Computed values

A P_In center in orthorhombic In₂Sr₃P₄ (space group Pnnm, #58) (Δμ at the growth limit of lowest defect ΔHf) was studied in r2SCAN+rVV10 with HSE06 band edges (remark: further charges may be stable), where its formation energy with Fermi level at valence band top (charge +2) equals 0.54 eV, its formation energy with Fermi level at valence band top (charge 0) equals 1.81 eV, its formation energy with Fermi level at valence band top (charge -1) equals 3.03 eV and its formation energy with Fermi level at valence band top (charge -2) equals 4.10 eV.

Within r2SCAN+rVV10 with HSE06 band edges, an Oᵢ center in alpha-lead(II) oxide (Δμ at the growth limit of lowest defect ΔHf) (remark: further charges may be stable) is found to have a formation energy with Fermi level at valence band top (charge 0) of 0.87 eV and a formation energy with Fermi level at valence band top (charge -2) of 3.50 eV.

A Te_As center in icosahedral boron arsenide (B₆As) (Δμ at the growth limit of lowest defect ΔHf) was studied in r2SCAN with HSE06 band edges (remark: further charges may be stable), where its formation energy with Fermi level at valence band top (charge +1) equals -0.97 eV, its formation energy with Fermi level at valence band top (charge 0) equals 1.83 eV and its formation energy with Fermi level at valence band top (charge -1) equals 5.59 eV.

Within r2SCAN+rVV10 with HSE06 band edges, a V_Bi center in orthorhombic InBiSe₃ (space group Cmc2₁, #36) (Δμ at the growth limit of lowest defect ΔHf) (remark: further charges may be stable) is found to have a formation energy with Fermi level at valence band top (charge +1) of 0.69 eV, a formation energy with Fermi level at valence band top (charge 0) of 1.75 eV, a formation energy with Fermi level at valence band top (charge -1) of 2.23 eV and a formation energy with Fermi level at valence band top (charge -3) of 3.38 eV.

Within r2SCAN with HSE06 band edges, interstitial O in Hf3GeO8 (space group P-43m) (in the growth that favours it most) (remark: further charges may be stable) is found to have a formation energy with Fermi level at valence band top (charge +1) of 2.50 eV, a formation energy with Fermi level at valence band top (charge 0) of 3.52 eV, a formation energy with Fermi level at valence band top (charge -1) of 6.29 eV and a formation energy with Fermi level at valence band top (charge -2) of 8.76 eV.

A P_Si center in monoclinic TiSrSiO₅ (space group C2/c, #15) (Δμ at the growth limit of lowest defect ΔHf) was studied in r2SCAN with HSE06 band edges (remark: further charges may be stable), where its formation energy with Fermi level at valence band top (charge +1) equals -3.37 eV.

Within r2SCAN+rVV10 with HSE06 band edges, a V_Te center in hexagonal AlGaTe₂ (space group P-6m2, #187) (2i site, fractional coordinates 2/3, 1/3, 0.14, growth regime where this defect forms most readily) (remark: further charges may be stable) is found to have a formation energy with Fermi level at valence band top (charge 0) of 1.94 eV and a formation energy with Fermi level at valence band top (charge -1) of 2.51 eV.

Within r2SCAN+rVV10 with HSE06 band edges, a V_N center in monoclinic C₈H₂₀Cl₄N₂Pb (space group P2₁/c, #14) (assuming phase equilibrium with the bulk decomposition products) (remark: further charges may be stable; By its imaginary polar vibration the perfect crystal would distort at 0 K, and these numbers are for the undistorted form) is found to have a formation energy with Fermi level at valence band top (charge +1) of 0.44 eV and a formation energy with Fermi level at valence band top (charge -1) of 2.23 eV.

S vacancy in Cu2InGaS4 (space group I-4) (in the growth that favours it most) was studied in r2SCAN with HSE06 band edges, where its formation energy with Fermi level at valence band top (charge 0) equals 1.35 eV, its formation energy with Fermi level at valence band top (charge -1) equals 3.09 eV and its formation energy with Fermi level at valence band top (charge -2) equals 4.85 eV.

Within r2SCAN with HSE06 band edges, a V_O center in tetragonal Bi₂DyO₄I (space group P4/mmm, #123) (Δμ at the growth limit of lowest defect ΔHf) is found to have a formation energy with Fermi level at valence band top (charge +2) of -1.99 eV and a formation energy with Fermi level at valence band top (charge 0) of 1.75 eV.

Within r2SCAN with HSE06 band edges, Ni on Te's site in CaTe2O5 (space group P21/c) (site 4e at 0.35 0.14 0.49, in the growth that favours it most) is found to have a formation energy with Fermi level at valence band top (charge +2) of 0.31 eV, a formation energy with Fermi level at valence band top (charge 0) of 2.84 eV, a formation energy with Fermi level at valence band top (charge -1) of 4.05 eV, a formation energy with Fermi level at valence band top (charge -2) of 6.42 eV and a formation energy with Fermi level at valence band top (charge -3) of 11.14 eV.

Within r2SCAN+rVV10 with HSE06 band edges, Sc on Hf's site in HfS2 (space group R-3m) (in the growth that favours it most) (remark: further charges may be stable) is found to have a formation energy with Fermi level at valence band top (charge -1) of 1.39 eV.

A Sn_Mg center in tetragonal Sn₂BeMgP₄ (space group I-4, #82) (Δμ at the growth limit of lowest defect ΔHf) was studied in r2SCAN with HSE06 band edges (remark: further charges may be stable), where its formation energy with Fermi level at valence band top (charge +2) equals -1.28 eV, its formation energy with Fermi level at valence band top (charge +1) equals 0.20 eV and its formation energy with Fermi level at valence band top (charge 0) equals 1.88 eV.

A Nb_Mo center in 3R-molybdenum sulfide selenide (Δμ at the growth limit of lowest defect ΔHf) was studied in r2SCAN+rVV10 with HSE06 band edges, where its formation energy with Fermi level at valence band top (charge 0) equals 0.21 eV and its formation energy with Fermi level at valence band top (charge -1) equals 0.28 eV.

Al on Mg's site in BaMg5As4 (space group P-3m1) (site 2d at 1/3 2/3 0.21, in the growth that favours it most) was studied in r2SCAN with HSE06 band edges, where its formation energy with Fermi level at valence band top (charge +1) equals -0.79 eV and its formation energy with Fermi level at valence band top (charge 0) equals 0.57 eV.

Within r2SCAN+rVV10 with HSE06 band edges, S on O's site in PtOF2 (space group Pca21) (in equilibrium with the phases into which the crystal would decompose) is found to have a formation energy with Fermi level at valence band top (charge +1) of 3.32 eV and a formation energy with Fermi level at valence band top (charge 0) of 3.50 eV.

Within r2SCAN+rVV10 with HSE06 band edges, a Mg_Al center in tetragonal AlInSb₂ (space group I-42d, #122) (Δμ at the growth limit of lowest defect ΔHf) is found to have a formation energy with Fermi level at valence band top (charge 0) of 0.85 eV and a formation energy with Fermi level at valence band top (charge -1) of 0.88 eV.

Within r2SCAN with HSE06 band edges, a Cl_F center in hexagonal rubidium magnesium fluoride (Wyckoff site 6h, x = 0.52, y = 0.04, z = 0.25, growth conditions giving the lowest defect formation energy) is found to have a formation energy with Fermi level at valence band top (charge +2) of -0.36 eV, a formation energy with Fermi level at valence band top (charge +1) of -0.06 eV and a formation energy with Fermi level at valence band top (charge 0) of 1.49 eV.

Within r2SCAN with HSE06 band edges, a Cl_O center in monoclinic PTO (PbTiO₃) (space group C2/c, #15) (8f position, fractional coordinates 0.14, 0.22, 0.85, synthesis conditions most favouring the defect) is found to have a formation energy with Fermi level at valence band top (charge +1) of -1.42 eV, a formation energy with Fermi level at valence band top (charge 0) of 1.68 eV and a formation energy with Fermi level at valence band top (charge -1) of 5.25 eV.

A V_Te center in tetragonal Ga₂TeSe₄ (space group I4/m, #87) (Δμ at the growth limit of lowest defect ΔHf) was studied in r2SCAN+rVV10 with HSE06 band edges, where its formation energy with Fermi level at valence band top (charge -2) equals 2.83 eV.

Within r2SCAN+rVV10 with HSE06 band edges, a V_Hg center in cubic ZnHg₃S₄ (space group P-43m, #215) (Δμ at the growth limit of lowest defect ΔHf) (remark: further charges may be stable) is found to have a formation energy with Fermi level at valence band top (charge +4) of 0.30 eV, a formation energy with Fermi level at valence band top (charge +3) of 0.68 eV, a formation energy with Fermi level at valence band top (charge +2) of 0.86 eV, a formation energy with Fermi level at valence band top (charge 0) of 1.84 eV and a formation energy with Fermi level at valence band top (charge -2) of 2.81 eV.

Within r2SCAN with HSE06 band edges, a Pb_Bi center in triclinic V₂Bi₄O₁₁ (space group P-1, #2) (2i site at (0.26, 0.09, 0.35), under the growth conditions most favorable for the defect) is found to have a formation energy with Fermi level at valence band top (charge 0) of 2.00 eV and a formation energy with Fermi level at valence band top (charge -1) of 2.87 eV.

A Sn_Bi center in tetradymite-type Bi₂Te₂Se (Δμ at the growth limit of lowest defect ΔHf) was studied in r2SCAN+rVV10 with HSE06 band edges, where its formation energy with Fermi level at valence band top (charge -1) equals 0.57 eV.

Within r2SCAN with HSE06 band edges, a Cl_O center in monoclinic Al₄SiO₈ (space group C2/m, #12) (4i site at (0.36, 0, 0.54), under the growth conditions most favorable for the defect) is found to have a formation energy with Fermi level at valence band top (charge +1) of -1.30 eV and a formation energy with Fermi level at valence band top (charge -1) of 9.79 eV.